DFT results

r2SCAN+rVV10 run on alpha-ZnCl2, absolute temperature 300 K finished: cubic-to-harmonic force ratio in percent at classical thermal displacements = 24, percentage of the inverse lifetime of heat-carrying phonons due to four-phonon collisions = 21, off-diagonal contribution to lattice thermal conductivity in percent = 9
r²SCAN run on tetragonal CaAu2O4 (I4_1/a, no. 88), absolute temperature 600 K finished: cubic-to-harmonic force ratio in percent at classical thermal displacements = 20, percentage of the inverse lifetime of heat-carrying phonons due to four-phonon collisions = 8, off-diagonal contribution to lattice thermal conductivity in percent = 6